Task: estimate the PBEsol+DMFT result for Fe2Se3 (iron(III) selenide) (space group R-3c).
Answer: electronic specific heat coefficient C_el/T 8.430 mJ/(mol K²)